At the r2SCAN+rVV10 level, CdTl$_2$I$_2$F$_2$ (space group I4/mmm) shows a ΔE$_{hull}$ of 45 meV/atom, a cohesive energy per atom of 2.98 eV atom⁻¹, a ρ$_{calc}$ of 7.34 g/cm3 and a DFT+SOC formation energy of -1.399 eV atom⁻¹.
At the r2SCAN+rVV10 level, dehydroxylated pyrophyllite (Al$_2$Si$_4$O$_{11}$) shows a ΔE$_{hull}$ of 56 meV/atom, a cohesive energy per atom of 6.52 eV atom⁻¹ and a ρ$_{calc}$ of 2.62 g/cm3.
According to r2SCAN+U, CrP$_2$O$_7$ (space group P2$_1$/c) has a ΔE$_{hull}$ of 23 meV/atom and a ρ$_{calc}$ of 3.08 g/cm3.
At the r2SCAN level, the potassium silver sulfide KAg$_3$S$_2$ (space group Fd$\bar{3}$m) shows a ΔE$_{hull}$ of 17 meV/atom, a cohesive energy per atom of 3.05 eV atom⁻¹ and a ρ$_{calc}$ of 5.03 g/cm3.
According to r2SCAN, the copper gallium fluoride Cu$_2$GaF$_6$ (space group Pnnm) has a ΔE$_{hull}$ of 73 meV/atom, a cohesive energy per atom of 3.90 eV atom⁻¹ and a ρ$_{calc}$ of 4.55 g/cm3.
At the r2SCAN+rVV10 level, the cesium rubidium potassium iodide CsRbKI$_3$ (space group P2$_1$/m) shows a ΔE$_{hull}$ of 43 meV/atom, a cohesive energy per atom of 2.84 eV atom⁻¹, a ρ$_{calc}$ of 3.55 g/cm3 and a DFT+SOC formation energy of -1.679 eV atom⁻¹.
According to r2SCAN+rVV10, Tl$_5$I$_4$Cl (space group I4) has a ΔE$_{hull}$ of 34 meV/atom, a cohesive energy per atom of 2.68 eV atom⁻¹, a ρ$_{calc}$ of 6.54 g/cm3 and a DFT+SOC formation energy of -0.704 eV atom⁻¹.
At the r2SCAN+rVV10 level, SnPuAsO (space group R$\bar{3}$m) shows a ΔE$_{hull}$ of 0.0 meV/atom, a cohesive energy per atom of 5.00 eV atom⁻¹, a ρ$_{calc}$ of 8.52 g/cm3 and a DFT+SOC formation energy of -1.717 eV atom⁻¹.
According to r2SCAN, the potassium copper fluoride K$_2$CuF$_8$ (space group C2/m) has a ΔE$_{hull}$ of 46 meV/atom, a cohesive energy per atom of 2.92 eV atom⁻¹ and a ρ$_{calc}$ of 2.88 g/cm3.
At the r2SCAN+U level, CaMo$_2$O$_9$P$_2$ (space group Pnma) shows a ΔE$_{hull}$ of 0.0 meV/atom and a ρ$_{calc}$ of 4.05 g/cm3.
At the r2SCAN+rVV10 level, the cesium lanthanum praseodymium selenide Cs$_2$LaPrSe$_4$ (space group P2/m) (remark: 4f levels left out) shows a ΔE$_{hull}$ of 1 meV/atom and a ρ$_{calc}$ of 5.07 g/cm3.
According to r2SCAN+U, CaMg14NiO16 (space group Pmmm) has a ΔE$_{hull}$ of 37 meV/atom and a ρ$_{calc}$ of 3.75 g/cm3.
At the r2SCAN+rVV10 level, Cd3ZnCl8 (space group R-3m) shows a ΔE$_{hull}$ of 13 meV/atom, a cohesive energy per atom of 2.76 eV atom⁻¹ and a ρ$_{calc}$ of 3.99 g/cm3.
According to r2SCAN+rVV10, C$_8$H$_{14}$F$_3$PS (space group P$\bar{1}$) has a ΔE$_{hull}$ of 196 meV/atom, a cohesive energy per atom of 4.20 eV atom⁻¹ and a ρ$_{calc}$ of 1.48 g/cm3.
According to r2SCAN+rVV10, intermetallic Ba$_3$Al$_2$Bi$_4$ (space group C2/c) has a ΔE$_{hull}$ of 30 meV/atom, a cohesive energy per atom of 3.47 eV atom⁻¹, a ρ$_{calc}$ of 6.36 g/cm3 and a DFT+SOC formation energy of -0.741 eV atom⁻¹.
In experiments on Bi4SnTe7 (P-3m1), the formation enthalpy is -255.8 kJ/mol (298 K, EMF). At the r2SCAN+rVV10 level, the bismuth tin telluride Bi$_4$SnTe$_7$ (space group P$\bar{3}$m1) shows a ΔE$_{hull}$ of 1 meV/atom, a cohesive energy per atom of 2.87 eV atom⁻¹, a ρ$_{calc}$ of 7.42 g/cm3 and a DFT+SOC formation energy of -0.207 eV atom⁻¹.